Calculated properties

Crystal & Space group & Theory & Remark & B/G & v$_{l}$ [km s⁻¹] & Shear wave velocity [km s⁻¹] & Average speed of sound [km s⁻¹] & Debye temperature [K] & Minimum lattice thermal conductivity [W m⁻¹ K⁻¹] \\
\hline
trigonal La-Pd-Pt-Ga compound LaPdPt$_{2}$Ga$_{2}$ & P-3m1 & r2SCAN & metallic, and in good metals electrons carry most of the heat & 3.19 & 3.97 & 1.87 & 2.10 & 235 & 0.61 \\